First-principles data

r2SCAN meta-GGA gives NbVMo$_{6}$ (Amm2) a L* of 82, a colour parameter a* of -1, a CIELAB b* of 1 and a chroma C* of 2.
r2SCAN meta-GGA predicts that Y$_{3}$CuGa$_{3}$Sn$_{2}$ (P$\bar{6}$2m) has a L* of 80, a colour parameter a* of -3, a CIELAB b* of 0.00 and a chroma C* of 3.
r2SCAN meta-GGA predicts that YMg$_{9}$Zn$_{3}$ (C2/m) has a L* of 90, a colour parameter a* of 0.00, a CIELAB b* of 1 and a chroma C* of 1.
r2SCAN meta-GGA gives Ca$_{3}$YAl$_{8}$ (P3m1) a L* of 80, a colour parameter a* of -1, a CIELAB b* of -1 and a chroma C* of 1.
r2SCAN meta-GGA predicts that Ag2CuGeS4 (I-4) has a L* of 49, a colour parameter a* of -10, a CIELAB b* of -5 and a chroma C* of 11.
r²SCAN+U predicts that LiV$_{6}$O$_{13}$ (C2/m) has a L* of 49, a colour parameter a* of 3, a CIELAB b* of 1 and a chroma C* of 3.
r2SCAN meta-GGA gives BaCu2Al (P63/mmc) a L* of 83, a colour parameter a* of -4, a CIELAB b* of 23 and a chroma C* of 23.
r2SCAN meta-GGA gives MgHfPdCu (F$\bar{4}$3m) a L* of 69, a colour parameter a* of 8, a CIELAB b* of 2 and a chroma C* of 9.
r2SCAN meta-GGA predicts that Ni$_{2}$PdP (Cmcm) has a L* of 77, a colour parameter a* of 4, a CIELAB b* of 6 and a chroma C* of 7.
r2SCAN meta-GGA predicts that Sc3Rh4Ga2 (P-3m1) has a L* of 75, a colour parameter a* of 4, a CIELAB b* of 6 and a chroma C* of 7.
r2SCAN meta-GGA gives Ni$_{3}$Cu$_{2}$Zn$_{4}$ (C2/m) a L* of 80, a colour parameter a* of 2, a CIELAB b* of 8 and a chroma C* of 9.
r2SCAN meta-GGA predicts that Y$_{6}$AuSe$_{2}$S$_{3}$ (C2/m) has a L* of 77, a colour parameter a* of -1, a CIELAB b* of 15 and a chroma C* of 15.
r2SCAN meta-GGA gives Yb$_{2}$Ni$_{12}$P$_{7}$ (P$\bar{6}$) a L* of 75, a colour parameter a* of 0.00, a CIELAB b* of 9 and a chroma C* of 9.
r2SCAN meta-GGA gives HfZr5Ru4 (P4/mmm) a L* of 78, a colour parameter a* of 0.00, a CIELAB b* of 4 and a chroma C* of 4.
r2SCAN meta-GGA gives HfNb$_{2}$Au$_{6}$ (R$\bar{3}$m) a L* of 82, a colour parameter a* of -2, a CIELAB b* of 5 and a chroma C* of 6.
r2SCAN meta-GGA gives SrPdCuZn2 (Imm2) a L* of 85, a colour parameter a* of 2, a CIELAB b* of 7 and a chroma C* of 7.
r2SCAN meta-GGA gives Zr$_{2}$N (R$\bar{3}$m) a L* of 75, a colour parameter a* of 2, a CIELAB b* of 6 and a chroma C* of 6.
r2SCAN meta-GGA predicts that TiV$_{3}$Ru$_{4}$ (Pmmm) has a L* of 81, a colour parameter a* of 1, a CIELAB b* of -4 and a chroma C* of 4.
r2SCAN meta-GGA predicts that La$_{3}$Y (Cmmm) has a L* of 87, a colour parameter a* of -1, a CIELAB b* of 1 and a chroma C* of 1.
r2SCAN meta-GGA gives Au$_{4}$In$_{2}$Si (P2$_{1}$/m) a L* of 88, a colour parameter a* of 0.00, a CIELAB b* of 3 and a chroma C* of 3.
r2SCAN meta-GGA predicts that YAg$_{2}$SnSe$_{4}$ (P2/m) has a L* of 60, a colour parameter a* of 6, a CIELAB b* of -7 and a chroma C* of 10.
r2SCAN meta-GGA gives NbNiAs (Pnma) a L* of 76, a colour parameter a* of 2, a CIELAB b* of 0.00 and a chroma C* of 2.
r²SCAN+rVV10 predicts that Ba4Pd (I4/mmm) has a L* of 78, a colour parameter a* of 1, a CIELAB b* of 9 and a chroma C* of 9.
r2SCAN meta-GGA predicts that Ag$_{5}$BiS$_{5}$ (C2/m) has a L* of 61, a colour parameter a* of -6, a CIELAB b* of -3 and a chroma C* of 7.